DFT results

CdSbAs in C2, No. 5; r²SCAN+rVV10; lattice thermal conductivity in its best direction at 300 K by the Boltzmann equation in r2SCAN 3.25 W/(m K)
ordered In₀.₅Al₀.₅Sb in I4̄2d, No. 122, temperature: 300; r²SCAN+rVV10; lattice thermal conductivity in its best direction at 300 K by the Boltzmann equation in r2SCAN 15.51 W/(m K); mean lattice thermal conductivity with one isotope of each element at 300 K by the Boltzmann equation in r2SCAN 15.00 W/(m K); share of the heat-carrying phonons' scattering that is by four-phonon collisions at 300 K by the Boltzmann equation in r2SCAN 14.9 %; free path beyond which half of the heat is carried at 300 K by the Boltzmann equation in r2SCAN 671.8 nm; lattice thermal conductivity along a at 300 K by the Boltzmann equation in r2SCAN 15.51 W/(m K); lattice thermal conductivity along b at 300 K by the Boltzmann equation in r2SCAN 15.51 W/(m K)
PtAsP in P213; r²SCAN+rVV10; lattice thermal conductivity in its best direction at 300 K by the Boltzmann equation in r2SCAN 49.42 W/(m K)
Cs₂ZrBi₂ in Ibam, No. 72, temperature: 300; DFT-r2SCAN; lattice thermal conductivity in its best direction at 300 K by the Boltzmann equation in r2SCAN 1.06 W/(m K); mean lattice thermal conductivity with one isotope of each element at 300 K by the Boltzmann equation in r2SCAN 0.54 W/(m K); share of the heat-carrying phonons' scattering that is by four-phonon collisions at 300 K by the Boltzmann equation in r2SCAN 21.8 %; free path beyond which half of the heat is carried at 300 K by the Boltzmann equation in r2SCAN 9.3 nm; lattice thermal conductivity along a at 300 K by the Boltzmann equation in r2SCAN 0.30 W/(m K); lattice thermal conductivity along b at 300 K by the Boltzmann equation in r2SCAN 0.23 W/(m K)
MgInAlS₄ in I4̄, No. 82; r²SCAN+rVV10; lattice thermal conductivity in its best direction at 300 K by the Boltzmann equation in r2SCAN 8.80 W/(m K)
CsInWO₄BrCl in P1̄, No. 2; DFT-r2SCAN; lattice thermal conductivity in its best direction at 300 K by the Boltzmann equation in r2SCAN 0.70 W/(m K)